Calculated properties

Q: What does DFT (r2SCAN) give for FeNi3P2 [Pn-3m]?
A: The total spin moment is 0.00 μB/formula unit.